body-centered cubic columbium
functional: DFT-PBEsol
electrical resistivity at 300 K: 16.3 micro-ohm cm
lab value: resistivity 12.5 μΩ cm (273.15 K, high purity)

Pd$_{3}$Tl$_{2}$Se$_{2}$ (R-3m)
functional: DFT-r2SCAN
electrical resistivity at 300 K: 79.2 micro-ohm cm

LaAl2Ge2 (P-3m1), +2% uniaxial strain along [0001], other dimensions held
functional: DFT-PBEsol
electrical resistivity at 300 K: 23.4 micro-ohm cm

hcp lutecium, at 4 GPa
functional: DFT-PBEsol
electrical resistivity at 300 K: 36.8 micro-ohm cm
lab value: Lu (hexagonal, P63/mmc) at ambient pressure: resistivity 58.2 μΩ cm (290 to 300 K)

fluorite-type PtSn$_{2}$, -1.5% uniaxial strain along [111]
functional: DFT-PBEsol
electrical resistivity at 300 K: 11.6 micro-ohm cm

HfZr$_{2}$CN$_{2}$ (P3m1)
functional: DFT-r2SCAN
electrical resistivity at 300 K: 15.9 micro-ohm cm

In$_{2}$PAs (R-3m)
functional: DFT-PBEsol
electrical resistivity at 300 K: 28.1 micro-ohm cm

TiGeTe (P4/nmm)
functional: DFT-r2SCAN
electrical resistivity at 300 K: 19.5 micro-ohm cm